1. GaIn$_3$Se$_4$ (I422): DFT (PBEsol) volume of the conventional unit cell 405.9 Å³, number of atoms in the cell 16
2. CuAuGa2Te4 (I-42m): r2SCAN+rVV10 cell volume V 451.5 Å³, number of atoms in the cell 16
3. orthorhombic Sr10TeSSe8 (Cmmm): DFT (PBEsol) cell volume V 1208 Å³, number of atoms in the cell 40, volume per atom 30.21 Å³
4. cubic double perovskite barium zinc tungstate: DFT (PBEsol) unit cell volume 534.6 Å³, number of atoms in the cell 40
5. half-Heusler PbAuLa: DFT (r2SCAN) cell volume V (Z = 4) 350.0 Å³
6. HgAu (P6$_3$/mmc): DFT (LDA) unit cell volume (Z = 2) 85.36 Å³
7. BiSr$_3$O$_6$ (P2$_1$/c): DFT (r2SCAN) cell volume 321.8 Å³, number of formula units Z 2
8. K2Ti(OH)6 (R-3): r2SCAN+rVV10 unit-cell volume (hexagonal axes, Z = 3) 497.7 Å³
9. KYbSiS4 (P21): r2SCAN+D4 volume of the unit cell 337.8 Å³, number of formula units Z 2, volume per atom 24.13 Å³
10. HfPt$_2$Si (P2$_1$/m): DFT (PBEsol) unit cell volume 133.3 Å³, number of formula units Z 2, volume per atom 16.67 Å³
11. BiSb$_3$SeTe$_5$ (Cm): DFT (LDA) unit cell volume (20 atoms) 612.1 Å³, volume per atom 30.61 Å³
12. ZnPd$_2$CoSc$_4$ (R$\bar{3}$m): hybrid DFT (HSE06) unit cell volume (hexagonal axes, 24 atoms) 419.7 Å³